Calculated properties

Q: What does Boltzmann equation in r2SCAN give for chalcopyrite cadmium tin arsenide (space group #122) (temperature: 300)?
A: The average frequency-normalised phonon linewidth at 300 K (Boltzmann transport, r2SCAN) is 1.33 % and the relative coherence contribution to the lattice thermal conductivity at 300 K (BTE, r2SCAN) is 1.43 %.

Task: estimate the Boltzmann equation in r2SCAN+rVV10 result for α-Bi2O5Se.
Answer: average frequency-normalised phonon linewidth at 300 K (Boltzmann transport, r2SCAN) 12.19 %